Q: What does r²SCAN+U give for rhombohedral Al1 Co1 La2 O6 in R-3 (at T = 300 K)?
A: The phonon thermal conductivity along the a axis is 5.0 W m⁻¹ K⁻¹, the lattice thermal conductivity along the b axis is 5.0 W m⁻¹ K⁻¹ and the lattice thermal conductivity along [001] is 6.7 W m⁻¹ K⁻¹.

Task: estimate the DFT (r2SCAN) result for YWN3 in R3c (at 600 K).
Answer: phonon thermal conductivity along the a axis 4.4 W m⁻¹ K⁻¹, lattice thermal conductivity along the b axis 4.4 W m⁻¹ K⁻¹ and lattice thermal conductivity along [001] 3.4 W m⁻¹ K⁻¹

Task: estimate the r²SCAN+rVV10 result for antifluorite K2Se in Fm-3m (at 300 K).
Answer: phonon thermal conductivity 3.6 W m⁻¹ K⁻¹, isotopically pure lattice thermal conductivity 3.7 W m⁻¹ K⁻¹, polycrystalline lattice thermal conductivity (100 nm grain size) 2.6 W m⁻¹ K⁻¹, lattice contribution to the thermal diffusivity 3.3 mm²/s, volumetric heat capacity at constant volume 1.09 MJ/(m³ K) and anharmonic phonon linewidth as a percentage of phonon frequency (weighted by heat capacity) 2.0

Q: What does DFT (r2SCAN) give for Ti5Te4 in I4/m (at 600 K) (remark: These force constants put the top of the spectrum at 262 cm⁻¹, where frozen waves give 276, so the fit is doubtful)?
A: The phonon thermal conductivity along the a axis is 1.4 W m⁻¹ K⁻¹, the lattice thermal conductivity along the b axis is 1.4 W m⁻¹ K⁻¹ and the lattice thermal conductivity along [001] is 1.6 W m⁻¹ K⁻¹.

Task: estimate the r²SCAN+U result for MgNiF4 in I41md (at 600 K).
Answer: phonon thermal conductivity 6.4 W m⁻¹ K⁻¹, isotopically pure lattice thermal conductivity 6.5 W m⁻¹ K⁻¹, polycrystalline lattice thermal conductivity (100 nm grain size) 5.5 W m⁻¹ K⁻¹, lattice contribution to the thermal diffusivity 1.8 mm²/s, volumetric heat capacity at constant volume 3.57 MJ/(m³ K) and anharmonic phonon linewidth as a percentage of phonon frequency (weighted by heat capacity) 3.2

Q: What does r²SCAN+rVV10 give for rhombohedral Ho1 Se2 Tl1 in R-3m (at T = 600 K)?
A: The phonon thermal conductivity along the a axis is 0.82 W m⁻¹ K⁻¹, the lattice thermal conductivity along the b axis is 0.82 W m⁻¹ K⁻¹ and the lattice thermal conductivity along [001] is 0.61 W m⁻¹ K⁻¹.

Q: What does DFT (r2SCAN) give for Ca2PtGaO6 in P21/c (at 600 K) (remark: metallic, and in good metals electrons carry most of the heat; the lattice part leaves out scattering by electrons, so may be too high)?
A: The phonon thermal conductivity along the a axis is 3.1 W m⁻¹ K⁻¹, the lattice thermal conductivity along the b axis is 3.1 W m⁻¹ K⁻¹ and the lattice thermal conductivity along [001] is 3.4 W m⁻¹ K⁻¹.

Q: What does r²SCAN+U give for Ge2V2O7 in C2/c (at 600 K)?
A: The phonon thermal conductivity is 2.9 W m⁻¹ K⁻¹, the isotopically pure lattice thermal conductivity is 2.9 W m⁻¹ K⁻¹, the polycrystalline lattice thermal conductivity (100 nm grain size) is 2.3 W m⁻¹ K⁻¹, the lattice contribution to the thermal diffusivity is 1.0 mm²/s, the volumetric heat capacity at constant volume is 2.94 MJ/(m³ K) and the anharmonic phonon linewidth as a percentage of phonon frequency (weighted by heat capacity) is 4.9.

Task: estimate the r²SCAN+rVV10 result for triclinic O1 Se3 Te1 in P1 (at T = 300 K).
Answer: phonon thermal conductivity 0.63 W m⁻¹ K⁻¹, isotopically pure lattice thermal conductivity 0.63 W m⁻¹ K⁻¹, polycrystalline lattice thermal conductivity (100 nm grain size) 0.53 W m⁻¹ K⁻¹, lattice contribution to the thermal diffusivity 0.42 mm²/s, volumetric heat capacity at constant volume 1.48 MJ/(m³ K) and anharmonic phonon linewidth as a percentage of phonon frequency (weighted by heat capacity) 7.3

Task: estimate the DFT (r2SCAN) result for LaBS3 in Pna21 (at 600 K).
Answer: phonon thermal conductivity 0.89 W m⁻¹ K⁻¹, isotopically pure lattice thermal conductivity 0.90 W m⁻¹ K⁻¹, polycrystalline lattice thermal conductivity (100 nm grain size) 0.78 W m⁻¹ K⁻¹, lattice contribution to the thermal diffusivity 0.49 mm²/s, volumetric heat capacity at constant volume 1.83 MJ/(m³ K) and anharmonic phonon linewidth as a percentage of phonon frequency (weighted by heat capacity) 4.9